| crystal | space group | theory | result |
|---|---|---|---|
| CaLa2TiO6 | R3, rhombohedral | MACE-MPA-0+D3(BJ) (machine-learned potential) | volume of the unit cell (hexagonal axes) 409.2 Å³; number of atoms in the cell 30 |
| YLuZr6Cu4 | I4mm | HSEsol | unit-cell volume 475.5 Å³; number of formula units Z 2 |
| HfSb2 | I4/mcm, tetragonal | HSEsol | volume of the conventional unit cell 275.7 Å³; number of atoms in the cell 12; volume per atom 22.97 Å³ |
| C8H15F6N2P | P2_1/m, monoclinic | r2SCAN+rVV10 | volume of the unit cell 569.6 Å³; number of atoms in the cell 64 |